Computed values

Ag2ZnIn2S5 (Cm, monoclinic), Ag vacancy, site 2a at 0.21 0 0.21 by hybrid DFT (HSE06) → transition level ε(0/-) measured from the VBM 0.11 eV, transition level ε(0/-) measured down from the CBM 1.13 eV